{"formula": "ordered Mg₀.₂₅Cd₀.₂₅Hg₀.₅Se", "sg": "P3m1, trigonal", "case": "ε_biax = -2% in the (0001) plane", "xc": "r2SCAN meta-GGA", "lattice parameter along the a axis [Å]": 4.245, "lattice constant c [Å]": 28.71, "calculated density [g/cm³]": 6.329, "average nearest-neighbor distance [Å]": 2.624, "minimum distance from Mg to its nearest neighbors [Å]": 2.570, "maximum first-shell bond length around magnesium [Å]": 2.583}
{"formula": "P₂TeS₈", "sg": "C2/m, monoclinic", "xc": "r2SCAN+rVV10", "m*_DOS,h [m0]": 4.5, "effective density of states for holes at T = 300 K [per cm³]": 2.4e+20, "splitting of the top two valence bands [eV]": 0.23}
{"formula": "LiY₃SiS₇", "sg": "P6₃, hexagonal", "xc": "r2SCAN meta-GGA", "effective mass of electrons [m0]": 0.90}
{"formula": "Sm2Mn3Sb4S12", "sg": "P-1", "xc": "r2SCAN meta-GGA", "energy offset ΔE to the next same-spin valence band [eV]": 0.12}
{"formula": "CaFe2O4-type SrIn₂O₄", "case": "gap: G0W0, wavelength: 589, thickness: 500", "xc": "r2SCAN meta-GGA", "calculated Kane energy EP of the lowest direct interband transition [eV]": 0.00}
{"formula": "a-Ge–Si–S (22 at.% Ge, 10 at.% Si and 68 at.% S)", "xc": "a learned potential", "mass density (ρ) [g/cm³]": 2.132, "atomic number density [atoms/nm³]": 31.632, "average coordination number": 2.652}
{"formula": "Sr₆TeSe₃S₂", "sg": "C2/m, monoclinic", "xc": "r2SCAN+rVV10", "u_rms(Sr) along a at 298 K [Å]": 0.098, "root-mean-square displacement of strontium atoms along b at 298 K [Å]": 0.097, "root-mean-square displacement of strontium along the c axis at 298 K [Å]": 0.098, "u_rms(Te) along a at 298 K [Å]": 0.093, "root-mean-square displacement of tellurium atoms along b at 298 K [Å]": 0.092, "root-mean-square displacement of tellurium along the c axis at 298 K [Å]": 0.090}
{"formula": "Hf3ZrN2", "sg": "P-3m1", "xc": "r2SCAN meta-GGA", "electric field gradient (EFG) Vzz at hafnium nuclei [×10²¹ V/m²]": -2.58, "EFG asymmetry (Hf)": 0.84, "Hf NQCC (absolute value) [MHz]": 210, "maximum hafnium nuclear quadrupole resonance (NQR) frequency [MHz]": 41.6, "electric field gradient (EFG) Vzz at zirconium nuclei [×10²¹ V/m²]": -0.62, "EFG asymmetry (Zr)": 0.00}
{"formula": "ZrMnGe", "sg": "Pnma, orthorhombic", "case": "(013) facet", "xc": "r2SCAN meta-GGA", "work function φ [eV]": 3.9}
{"formula": "TlInMo₂O₈", "sg": "P-3m1, trigonal", "xc": "GGA-PBEsol", "wavenumber of the lowest-lying optical phonon at the Brillouin zone centre (negative if imaginary) [cm^-1]": 18.84, "mean electronic dielectric constant ε∞": 3.450, "long-wavelength refractive index n∞ averaged over polarisation directions": 1.857, "birefringence n∥ − n⊥ relative to the optic axis": -0.081}
{"formula": "Rb₂LiPO₄", "sg": "Cmc2₁, orthorhombic", "xc": "r2SCAN meta-GGA", "remark": "signs depend on the cell's orientation", "ionic Pockels coefficient r33 [pm/V]": 0.88, "ionic Pockels coefficient r51 [pm/V]": -0.76, "ionic Pockels coefficient r13 [pm/V]": -0.75, "ionic Pockels coefficient r42 [pm/V]": 0.15, "ionic Pockels coefficient r23 [pm/V]": -0.04}
{"formula": "NbCo₅", "sg": "F-43m, cubic", "xc": "r2SCAN meta-GGA", "ε1 at 633 nm": -2.3, "imaginary part of the dielectric constant at a wavelength of 633 nm": 23}
{"formula": "LiTlMg2Cl6", "sg": "C2/c", "xc": "r2SCAN+rVV10", "ΔEf [eV per atom]": -1.9}
{"formula": "Tl2USnSe4", "sg": "P2/m", "xc": "r2SCAN+rVV10", "net magnetic moment μ [Bohr magnetons per atom]": 0.2}
{"formula": "B8P6SbAs", "sg": "Amm2", "xc": "PET-OMat-S (machine-learned potential)", "bulk modulus K [GPa]": 138}
{"formula": "Hf7ZrO16", "sg": "P-1", "case": "at 300 K", "xc": "r2SCAN meta-GGA", "κph [W/(m K)]": 9.4, "isotopically pure κph [W/(m K)]": 9.4, "κph with boundary scattering for 100 nm grains [W/(m K)]": 6.1, "phononic thermal diffusivity [mm²/s]": 3.5, "isochoric volumetric heat capacity [MJ/(m³ K)]": 2.71, "heat-capacity-weighted relative anharmonic linewidth (% of phonon frequency)": 1.4}
{"formula": "Tl₃Cu₃Ta₂S₈", "sg": "C2, monoclinic", "case": "antisite Cu on the Ta sublattice", "xc": "HSE06 hybrid DFT", "remark": "further charges may be stable", "E(+1/0) - E_VBM [eV]": 0.38, "E_CBM - E(+1/0) [eV]": 2.24, "E(0/-2) - E_VBM [eV]": 0.98, "E_CBM - E(0/-2) [eV]": 1.64, "E(-2/-3) - E_VBM [eV]": 1.38, "E_CBM - E(-2/-3) [eV]": 1.24}
{"formula": "Cu₂MgSiTe₃S", "sg": "Cm, monoclinic", "case": "F incorporated on the S sublattice", "xc": "r2SCAN+rVV10 with HSE06 band edges", "zero-phonon line (ZPL) for hole capture at q = 0 [eV]": 1.27, "relaxation energy for hole capture in charge state 0 [eV]": 0.66, "mean energy of the phonons coupled to hole capture by a centre of charge 0 [meV]": 20, "lower-bound estimate of the Huang–Rhys parameter S for hole trapping in charge state 0": 32.4, "classical hole capture barrier (q = 0) [eV]": 0.14, "PL peak position for radiative hole capture by the 0 charge state [eV]": 0.61}
{"formula": "Sr₂Fe(CO₃)F₅", "sg": "P2₁/c, monoclinic", "xc": "r2SCAN+U", "distance to the convex hull [meV/atom]": 0.0, "calculated density [g/cm³]": 3.98}
{"formula": "AgCuSbO₄", "sg": "Imma, orthorhombic", "xc": "r2SCAN meta-GGA", "calculated VBM–CBM gap [eV]": 0.7}
{"formula": "monoclinic CaGe₂O₅", "case": "Li incorporated on the Ca sublattice", "xc": "r2SCAN with HSE06 band edges", "remark": "further charges may be stable", "zero-phonon line for electron capture in charge state 0 [eV]": 3.23, "structural relaxation energy after a defect of charge 0 captures an electron [eV]": 1.20, "average phonon energy for electron capture in charge state 0 [meV]": 60, "Huang–Rhys factor S (lower bound, electron capture, q = 0)": 19.8, "classical electron capture barrier ΔEb (initial charge 0) [eV]": 0.86, "free-to-bound emission peak (radiative electron capture, initial q = 0) [eV]": 2.03}
{"formula": "ordered SrPd₂Sn₀.₅Si₁.₅", "sg": "P-4m2, tetragonal", "xc": "r2SCAN meta-GGA", "electric field gradient (EFG) Vzz at strontium nuclei [×10²¹ V/m²]": 2.20, "EFG asymmetry (Sr)": 0.17, "Sr NQCC (absolute value) [MHz]": 16.3, "maximum strontium nuclear quadrupole resonance (NQR) frequency [MHz]": 2.70, "electric field gradient (EFG) Vzz at tin nuclei [×10²¹ V/m²]": -18.4, "EFG asymmetry (Sn)": 0.00}
{"formula": "Ag₂F (10-10) (P-3m1) grown on Pd (100) (Fm-3m)", "xc": "r2SCAN+rVV10", "work of separation per unit area [J m⁻²]": 1.82, "shortest nearest-neighbour distance across the interface [Å]": 2.26, "contact potential difference (CPD) [eV]": -0.15}
{"formula": "Mg2V2O7", "sg": "P-1", "case": "F on O's site, site 2i at 0.13 0.46 0.79, in the growth that favours it most", "xc": "r2SCAN with HSE06 band edges", "formation energy (EF = Eg/2) [eV]": -0.28}